Crystal	Space group	Method	Result
PtTeBr₂	P1̄, triclinic	r²SCAN+rVV10	second-order elastic constant C11 44.2 GPa; second-order elastic constant C12 24.2 GPa; second-order elastic constant C13 14.3 GPa; second-order elastic constant C22 91.2 GPa; second-order elastic constant C23 18.1 GPa; second-order elastic constant C33 33.3 GPa
SnAsTe₃	P2₁/m, monoclinic	r²SCAN+rVV10	second-order elastic constant C44 15.7 GPa; second-order elastic constant C55 13.0 GPa; second-order elastic constant C66 6.8 GPa; second-order elastic constant C15 -1.9 GPa; second-order elastic constant C25 -2.7 GPa; second-order elastic constant C35 8.4 GPa
Zr₂Hf₅Sc	Fmm2, orthorhombic	r2SCAN	second-order elastic constant C11 177 GPa; second-order elastic constant C12 61.2 GPa; second-order elastic constant C13 58.7 GPa; second-order elastic constant C22 176 GPa; second-order elastic constant C23 60.7 GPa; second-order elastic constant C33 176 GPa
AuBi₃O₆	P2/m, monoclinic	r2SCAN	second-order elastic constant C11 112 GPa; second-order elastic constant C12 72.8 GPa; second-order elastic constant C13 59.4 GPa; second-order elastic constant C22 232 GPa; second-order elastic constant C23 55.7 GPa; second-order elastic constant C33 152 GPa
GaAg₂Te₃	Cc, monoclinic	r²SCAN+rVV10	second-order elastic constant C44 3.9 GPa; second-order elastic constant C55 9.7 GPa; second-order elastic constant C66 11.7 GPa; second-order elastic constant C15 4.6 GPa; second-order elastic constant C25 -3.9 GPa; second-order elastic constant C35 -0.2 GPa
Ca2MnIrO6	P21/c	r²SCAN+U	second-order elastic constant C11 205 GPa; second-order elastic constant C12 83.3 GPa; second-order elastic constant C13 98.3 GPa; second-order elastic constant C22 204 GPa; second-order elastic constant C23 93.9 GPa; second-order elastic constant C33 295 GPa
C10H5FO3	P-1	r²SCAN+rVV10	second-order elastic constant C45 -0.6 GPa; second-order elastic constant C46 -3.6 GPa; second-order elastic constant C56 -1.4 GPa
Be₂MgS₃	Cc, monoclinic	r2SCAN	second-order elastic constant C44 43.3 GPa; second-order elastic constant C55 35.2 GPa; second-order elastic constant C66 47.1 GPa; second-order elastic constant C15 15.7 GPa; second-order elastic constant C25 -11.5 GPa; second-order elastic constant C35 -0.9 GPa
Ba2GeN	Pnma	r²SCAN+rVV10	second-order elastic constant C11 45.8 GPa; second-order elastic constant C12 20.8 GPa; second-order elastic constant C13 29.4 GPa; second-order elastic constant C22 96.3 GPa; second-order elastic constant C23 20.8 GPa; second-order elastic constant C33 85.5 GPa
spinel Ga₂ZnO₄	-	r2SCAN	second-order elastic constant C11 271 GPa; second-order elastic constant C12 161 GPa; second-order elastic constant C44 119 GPa
C₁₀H₁₀Br₂Cu₂N₂	P1̄, triclinic	r²SCAN+rVV10	second-order elastic constant C45 -1.0 GPa; second-order elastic constant C46 -3.5 GPa; second-order elastic constant C56 2.7 GPa
Sn₂Al₃FeZr₃	P6̄2m, hexagonal	r2SCAN	second-order elastic constant C11 167 GPa; second-order elastic constant C12 77.2 GPa; second-order elastic constant C13 71.2 GPa; second-order elastic constant C33 201 GPa; second-order elastic constant C44 86.5 GPa
RhY₅	C2/m, monoclinic	r2SCAN	second-order elastic constant C11 88.7 GPa; second-order elastic constant C12 29.5 GPa; second-order elastic constant C13 22.1 GPa; second-order elastic constant C22 111 GPa; second-order elastic constant C23 32.6 GPa; second-order elastic constant C33 72.2 GPa
SnMg₂SiAs₄	I4̄, tetragonal	r²SCAN+rVV10 and r²SCAN	second-order elastic constant C16 -0.8 GPa
AlGa₂AsTe₃	Cm, monoclinic	r²SCAN+rVV10	second-order elastic constant C11 95.4 GPa; second-order elastic constant C12 13.3 GPa; second-order elastic constant C13 23.0 GPa; second-order elastic constant C22 95.0 GPa; second-order elastic constant C23 26.2 GPa; second-order elastic constant C33 78.9 GPa
GePN₃	P2₁, monoclinic	r2SCAN	second-order elastic constant C11 198 GPa; second-order elastic constant C12 26.3 GPa; second-order elastic constant C13 61.0 GPa; second-order elastic constant C22 320 GPa; second-order elastic constant C23 54.7 GPa; second-order elastic constant C33 316 GPa
gamma-BeNa₂F₄	-	r2SCAN	second-order elastic constant C44 29.8 GPa; second-order elastic constant C55 27.8 GPa; second-order elastic constant C66 20.5 GPa
Mg5TiZn6	Cmmm	r2SCAN	second-order elastic constant C44 54.8 GPa; second-order elastic constant C55 59.4 GPa; second-order elastic constant C66 17.4 GPa
NiGaTe2	I-42d	r²SCAN+rVV10	second-order elastic constant C11 71.9 GPa; second-order elastic constant C12 51.0 GPa; second-order elastic constant C13 48.6 GPa; second-order elastic constant C33 79.8 GPa; second-order elastic constant C44 20.3 GPa; second-order elastic constant C66 29.8 GPa
InAg₂Gd	Fm3̄m, cubic	r2SCAN	second-order elastic constant C11 101 GPa; second-order elastic constant C12 73.8 GPa; second-order elastic constant C44 40.5 GPa
Pd₂Fe₂Zr₃As₄	Pm, monoclinic	r2SCAN	second-order elastic constant C46 0.7 GPa
VCa₂O₄	P2₁/c, monoclinic	r²SCAN+U	second-order elastic constant C44 43.7 GPa; second-order elastic constant C55 34.3 GPa; second-order elastic constant C66 24.4 GPa; second-order elastic constant C15 9.8 GPa; second-order elastic constant C25 0.6 GPa; second-order elastic constant C35 26.5 GPa
YbNiIn4	Cmcm	r2SCAN	second-order elastic constant C44 32.2 GPa; second-order elastic constant C55 47.9 GPa; second-order elastic constant C66 31.7 GPa
HfSbS	C2/m	r2SCAN	second-order elastic constant C11 144 GPa; second-order elastic constant C12 54.6 GPa; second-order elastic constant C13 9.8 GPa; second-order elastic constant C22 69.0 GPa; second-order elastic constant C23 35.4 GPa; second-order elastic constant C33 40.6 GPa
HfLi₂K₂Se₄	C2/m, monoclinic	r2SCAN	second-order elastic constant C46 2.7 GPa
GaZn₂CoBa	P4/mmm, tetragonal	r2SCAN	second-order elastic constant C11 165 GPa; second-order elastic constant C12 13.1 GPa; second-order elastic constant C13 7.4 GPa; second-order elastic constant C33 183 GPa; second-order elastic constant C44 21.0 GPa; second-order elastic constant C66 25.7 GPa
UNa₂O₄	Pbam, orthorhombic	r2SCAN	second-order elastic constant C44 47.6 GPa; second-order elastic constant C55 21.5 GPa; second-order elastic constant C66 30.0 GPa
AlAgTeSe	Cc, monoclinic	r²SCAN+rVV10	second-order elastic constant C11 82.7 GPa; second-order elastic constant C12 35.9 GPa; second-order elastic constant C13 48.6 GPa; second-order elastic constant C22 83.0 GPa; second-order elastic constant C23 48.5 GPa; second-order elastic constant C33 65.5 GPa
C₆H₃FeN₂O₅	C2/c, monoclinic	r²SCAN+rVV10	second-order elastic constant C46 8.2 GPa
IrTb₆I₁₀	P1̄, triclinic	r²SCAN+rVV10	second-order elastic constant C45 1.2 GPa; second-order elastic constant C46 -1.3 GPa; second-order elastic constant C56 -0.2 GPa
Nb₃Hf₂Ge₄	Pnma, orthorhombic	r2SCAN	second-order elastic constant C11 302 GPa; second-order elastic constant C12 97.0 GPa; second-order elastic constant C13 96.1 GPa; second-order elastic constant C22 304 GPa; second-order elastic constant C23 118 GPa; second-order elastic constant C33 295 GPa
TiAgF₅	C2/c, monoclinic	r2SCAN	second-order elastic constant C46 -0.1 GPa